DFT results

When AuSb2 (P-3m1) is calculated with r2SCAN+rVV10, the mean Bader basin volume V$_{Bader}$ of Au is 23.6 Å3 and the mean Bader basin volume V$_{Bader}$ of Sb is 24.9 Å3.